First-principles data

The Ta 4f core level of Ta8CN7 [Fm-3m, No. 225] (reference: tantalum, in space group 229) was studied in r2SCAN, where its binding energy from the Fermi level equals 23.95 eV, its binding energy shift equals 2.35 eV, its initial state part of the shift equals 2.51 eV and its screening part of the shift equals -0.16 eV.